BaNbS3 in P63/mmc, hexagonal
functional: r2SCAN meta-GGA
magnetic moment: 0.00 μB per atom

Sr2Cu2ZrSe5 in C2/m
functional: DD-RSH-CAM with spin-orbit coupling
calculated excess of the least direct gap over the band gap by DD-RSH-CAM: 0.25 eV

F7Pu2Tl in Cmmm, orthorhombic
functional: r2SCAN shifted to the HSE06 gap
onset of direct absorption at 1 per μm: 3.74 eV
calculated onset above band gap: 0.49 eV
onset of direct absorption at 10 per μm: 6.28 eV
direct absorption at 589 nm: 0.00 per μm
efficiency of an ideal solar cell 0.5 μm thick by direct absorption: 0.9 %

B2Cl3O6Pr3 in P63/m, hexagonal
functional: r2SCAN meta-GGA
nearest neighbours (B–O): 1.37 Å
nearest neighbours (Pr–O): 2.44 Å
nearest neighbours (Pr–Cl): 2.89 Å

Hf3Ni4Si2 in P-62m, hexagonal
functional: r2SCAN meta-GGA
states at the Fermi level per eV per atom of its element (Hf 5d): 0.77
states at the Fermi level per eV per atom of its element (Ni 3d): 0.93
states at the Fermi level per eV per atom of its element (Si 3p): 0.41

CuBSe2(103) (I-42d)/Sr2PdO3(001) (Immm) interface
functional: r2SCAN+rVV10 with HSE06 band edges
valence offset (film less substrate): -0.14 eV
conduction offset (film less substrate): 0.17 eV

Cs2YCuI6 in C2/m
functional: r2SCAN+rVV10
energy above hull: 57 meV/atom
cohesive energy: 3.26 eV/atom
density: 4.81 g/cm³
formation energy with spin-orbit coupling: -1.365 eV/atom

HfV2B4 in Immm
functional: r2SCAN meta-GGA
unscreened plasma energy of free electrons: 3.29 eV
least unscreened plasma energy over polarisations: 3.04 eV
lowest plasmon: 23.03 eV
sunlight absorbed by an opaque piece: 43 %
daylight through a 10 nm film: 23 %
width of hyperbolic range: 0.00 eV

C13H18O6 in C2, monoclinic
functional: r2SCAN+rVV10
electron density of states mass: 11 m_e
effective density of conduction states at 300 K: 9.4e+20 per cm³
distance to the next conduction band: 0.13 eV
hole mass: 5.9 m_e
hole density of states mass: 7.1 m_e
effective density of valence states at 300 K: 4.7e+20 per cm³

cubic yttrium sesquioxide in Ia-3, cubic, H interstitial paired with N on the O site
functional: HSE06 hybrid DFT
remark: the host may rearrange around N_O–H_i(+5); N_O–H_i(+5) may not be converged
binding energy (positive if they attract) (N_O(+4) + H_i(+1) → N_O–H_i(+5)): -1.09 eV

Ca3Sc3Sn2TaO14 in P321
functional: HSE06 hybrid DFT
lattice constant a: 8.394 Å
lattice constant c: 5.301 Å
density: 4.607 g/cm³
mean distance to the nearest neighbour: 2.019 Å
shortest distance from O to its first shell of neighbours: 1.924 Å
longest distance from O to its first shell of neighbours: 2.038 Å

Pd8STe in P-4, tetragonal
functional: r2SCAN meta-GGA
volume: 16.0 Å³ per atom